triclinic BaInBF6 (space group #1) | r²SCAN | refractive index for light polarized at θ = 52° from z and φ = −67° from x: 1.590 | refractive index for light polarized at θ = 50° from z and φ = 64° from x: 1.597 | refractive index for light polarized at θ = 63° from z and φ = 179° from x: 1.615
tetragonal ZnCuAgGeTe4 (space group #82), (001) in-plane biaxial strain of +1% | r²SCAN | N(E) within ~0.2 eV of EF: 0.071 states/eV per atom | strain energy Es: 0.968 meV atom⁻¹ | mean in-plane stress (negative in compression): 0.537 GPa
rhombohedral Pb2Rh3S2 (space group #166), (0001) biaxial strain, ε∥ = +1.6%, ε⊥ = 0 | GGA-PBEsol | N(E) within ~0.2 eV of EF: 0.575 states/eV per atom | strain energy Es: 6.938 meV atom⁻¹ | mean in-plane stress (negative in compression): 3.686 GPa
cubic CsBH4 (cesium borohydride) (space group #216), (100) face | r²SCAN | specific surface energy: 0.1 J/m2